First-principles data

FrRbTe5 in Cm | r2SCAN+rVV10 | me* (DOS): 1.5 m_0 | effective DOS Nc (T = 300 K): 4.6e+19 per cm³ | spacing of the two lowest CBs: 0.51 eV | effective mass of a hole (m*h): 0.42 m_0 | hole DOS effective mass: 0.46 m_0 | effective density of states for holes at T = 300 K: 7.9e+18 per cm³
Ca2InGe in Amm2 | r2SCAN | In–Ge nearest-neighbor distance: 2.75 Å | Ca–Ge nearest-neighbor distance: 3.16 Å